{"compound": "SnP2O6F2", "space_group": "P-3", "method": "r2SCAN+D3(BJ)", "cell volume (Z = 1) [Å³]": 144.6}
{"compound": "Cu2ZnB2O6", "space_group": "P21/c", "method": "r2SCAN+U", "cell volume [Å³]": 441.3, "number of formula units Z": 4}
{"compound": "Co2PdTa4Se12", "space_group": "C2/m", "method": "r2SCAN+rVV10", "cell volume (38 atoms) [Å³]": 812.8}
{"compound": "Pd6PtGa2", "space_group": "Fmmm", "method": "r2SCAN", "cell volume (Z = 4) [Å³]": 532.8}